crystal  space group  theory  result
HfPdS4  P2/m, No. 10  rVV10  unit-cell volume 125.2 Å³; number of formula units Z 1
W3Ag  Immm  GGA-PBEsol  unit-cell volume (Z = 2) 127.4 Å³; volume per atom 15.92 Å³
B6N5P  P-6m2, No. 187  GFN1-xTB (tight binding)  unit-cell volume 121.4 Å³; number of atoms in the cell 12
Y2GaS  R-3m  r²SCAN  unit-cell volume (hexagonal axes, Z = 3) 279.5 Å³; volume per atom 23.29 Å³
AuInSb  I4mm, No. 107  HSE  unit-cell volume 139.0 Å³; number of formula units Z 2
La2Ni12Cu5  R-3m, No. 166  r²SCAN  unit-cell volume (hexagonal axes, Z = 3) 740.4 Å³
Ag2HgGeTe4  I-4, No. 82  HSE  unit-cell volume (Z = 2) 518.9 Å³
Ir9HgGa8  P4/nmm  r²SCAN  unit-cell volume 515.9 Å³; number of formula units Z 2
Zr2Cu4ZnAl  P-3m1  PET-OMat-S (machine-learned potential)  unit-cell volume (8 atoms) 123.6 Å³
Mn2SnO6  P-31m, No. 162  r²SCAN  unit-cell volume 90.09 Å³; number of atoms in the cell 9
Li2LaPb  Fm-3m, No. 225  GGA-PBEsol  unit-cell volume (Z = 4) 352.7 Å³
CsMn(CN)3  Fm-3m  r²SCAN  unit-cell volume 1071 Å³; number of formula units Z 8
Fe7Al27N34  C222, No. 21  r²SCAN  unit-cell volume (Z = 2) 1439 Å³
ZnGeO2  Pnma  DFT-LDA  unit-cell volume 232.5 Å³; number of formula units Z 4
HfSiO4  I41/amd  PET-OMAD-S (machine-learned potential)  unit-cell volume (Z = 4) 257.2 Å³
indium monobismuthide  P4/nmm, No. 129  vdW-DF-cx  unit-cell volume 117.6 Å³; number of formula units Z 2; volume per atom 29.40 Å³
Ba3MoB2O9  Cm, No. 8  r²SCAN  unit-cell volume (30 atoms) 426.0 Å³
V2WMn3  P4/mmm, No. 123  r²SCAN  unit-cell volume 79.98 Å³; number of atoms in the cell 6
GeSi2N4  P2_1/m, No. 11  GGA-PBEsol  unit-cell volume 155.1 Å³; number of atoms in the cell 14
CaPdGa  Pnma, No. 62  r²SCAN  unit-cell volume 241.0 Å³; number of atoms in the cell 12
Sn7Pb6Si  R3m, No. 160  GGA-PBEsol  unit-cell volume (hexagonal axes) 1526 Å³; number of formula units Z 3
cubic strontium titanium trioxide  -  DFT-LDA  unit-cell volume (Z = 1) 57.40 Å³
Hf5Se4  I4/m, No. 87  GGA-PBEsol  unit-cell volume (18 atoms) 369.0 Å³; volume per atom 20.50 Å³
CoPt2Al5  I4/mmm, No. 139  GGA-PBEsol  unit-cell volume 224.8 Å³; number of atoms in the cell 16; volume per atom 14.05 Å³